| crystal | symmetry | functional | result | expt. |
|---|---|---|---|---|
| Cs2InVI6 | C2/m | r²SCAN+U+rVV10 | calculated least direct gap 0.36 eV; calculated band gap with spin-orbit coupling 0.29 eV | - |
| monoclinic Ti2TlCl6 | C2/m | HSE06 hybrid DFT | calculated least direct gap 0.99 eV; calculated band gap with spin-orbit coupling 0.99 eV | - |
| PaOTeBr | R3m | HSE06 hybrid DFT | calculated least direct gap 0.84 eV; calculated band gap with spin-orbit coupling 0.79 eV; calculated least direct gap with spin-orbit coupling 0.80 eV | - |
| tetragonal Sn2KBr5 | I4/mcm | r²SCAN+rVV10 | calculated least direct gap 2.66 eV; calculated band gap with spin-orbit coupling 2.44 eV | - |
| rhombohedral Bi2Pb3Te2Se4 | R-3m | HSE06+D3 | calculated least direct gap 0.50 eV; density 8.35 g/cm³; energy above competing phases 0 meV/atom | - |
| triclinic Be3(BO3)(CO3)(OH) | P1 | HSE06 hybrid DFT | calculated least direct gap 7.57 eV; density 2.33 g/cm³; energy above competing phases 39 meV/atom | - |
| monoclinic ReThKN4 | P2_1/m | HSE06 hybrid DFT | calculated least direct gap 3.55 eV; calculated band gap with spin-orbit coupling 3.45 eV; calculated least direct gap with spin-orbit coupling 3.56 eV | - |
| stannite CuZn2InS4 | I-42m | HSE06 hybrid DFT | calculated least direct gap 2.04 eV | - |
| rhombohedral PbTlBr3 | R3c | r²SCAN+rVV10 | calculated least direct gap 3.05 eV; calculated band gap with spin-orbit coupling 1.89 eV | - |
| CaCdHf2O6 | Pmc21 | HSE06 hybrid DFT | calculated least direct gap 4.89 eV | - |
| orthorhombic PuPaMg2O8 | Cmmm | HSE06 hybrid DFT | calculated least direct gap 2.24 eV | - |
| hexagonal BeS (beryllium sulfide) | P6_3mc | HSE06 hybrid DFT | calculated least direct gap 5.32 eV; calculated band gap with spin-orbit coupling 4.17 eV | BeS (F-43m): band gap = 5.5 eV |